Simulation summary

crystal & space group & theory & remark & result & experiment \\
\hline
magnesium aluminate (MgAl2O4) & R3m, No. 160 & DFT (r2SCAN) & - & energy above hull 31 meV/atom; cohesive energy 6.12 eV/atom; density 3.59 g/cm³ & MgAl2O4 (Fd-3m): cohesive energy = 6.101 eV per atom; MgAl2O4 (spinel): density = 3.6 g/cm³ (polycrystal, true density of electrofused product, pores excluded) \\
Nb6SI9 & P-1, No. 2 & r2SCAN+rVV10 & - & energy above hull 0.0 meV/atom; cohesive energy 4.24 eV/atom; density 5.70 g/cm³; formation energy with spin-orbit coupling -0.682 eV/atom & - \\
NaCr2Cl6 & C2/m, No. 12 & r2SCAN+U & - & energy above hull 25 meV/atom; density 2.70 g/cm³ & - \\
Ni(OH)F & R3m, No. 160 & r2SCAN+U+rVV10 & - & energy above hull 17 meV/atom; density 4.08 g/cm³ & - \\
BaCo2Cl6 & C2/c, No. 15 & r2SCAN+U+rVV10 & - & energy above hull 94 meV/atom; density 3.15 g/cm³ & - \\
lanthanum heptatantalate (LaTa7O19) & P-6c2, No. 188 & DFT (r2SCAN) & - & energy above hull 0.0 meV/atom; cohesive energy 7.42 eV/atom; density 8.40 g/cm³; formation energy with spin-orbit coupling -3.208 eV/atom & - \\
RuW2Te4 & P1, No. 1 & r2SCAN+rVV10 & - & energy above hull 56 meV/atom; cohesive energy 4.96 eV/atom; density 9.18 g/cm³; formation energy with spin-orbit coupling -0.149 eV/atom & - \\
BiScSe3 & R3m, No. 160 & r2SCAN+rVV10 & - & energy above hull 42 meV/atom; cohesive energy 4.14 eV/atom; density 6.17 g/cm³; formation energy with spin-orbit coupling -1.115 eV/atom & - \\
K3IrF8 & I4/mmm, No. 139 & DFT (r2SCAN) & - & energy above hull 31 meV/atom; cohesive energy 3.76 eV/atom; density 4.07 g/cm³; formation energy with spin-orbit coupling -2.388 eV/atom & - \\
Ca6HfO8 & Fm-3m, No. 225 & DFT (r2SCAN) & - & energy above hull 12 meV/atom; cohesive energy 6.12 eV/atom; density 4.20 g/cm³; formation energy with spin-orbit coupling -3.351 eV/atom & - \\
NH4InBr3 & P-1, No. 2 & r2SCAN+rVV10 & - & energy above hull 24 meV/atom; cohesive energy 3.04 eV/atom; density 3.32 g/cm³ & - \\
SmCoB5O10 & P21/c & r2SCAN+U & 4f levels left out & energy above hull 0.0 meV/atom; density 4.56 g/cm³; net moment without 4f moments 3 μB per formula unit & - \\
Y3InGa & Fmm2, No. 42 & DFT (r2SCAN) & - & energy above hull 0.0 meV/atom; cohesive energy 4.16 eV/atom; density 5.57 g/cm³ & - \\
Na2Np2O7 & P21/c & DFT (r2SCAN) & - & energy above hull 0.0 meV/atom; cohesive energy 5.63 eV/atom; density 6.63 g/cm³; formation energy with spin-orbit coupling -2.871 eV/atom & Na2Np2O7 (phase not stated): formation enthalpy = -2894 kJ/mol (298.15 K) \\
NaCoH2BP2O9 & P21/c, No. 14 & r2SCAN+U & - & energy above hull 0.0 meV/atom; density 2.94 g/cm³ & NaCoH2BP2O9 (monoclinic): density = 2.905 g/cm³ (calculated from X-ray cell) \\
FrNa4I5 & C2/m, No. 12 & r2SCAN+rVV10 & - & energy above hull 52 meV/atom; density 4.11 g/cm³; formation energy with spin-orbit coupling -1.461 eV/atom & - \\